Simulation summary

Task: estimate the HSE06+D3 result for MgCdI4 (space group P2/m, monoclinic).
Answer: mean spacing of the layers 7.101 Å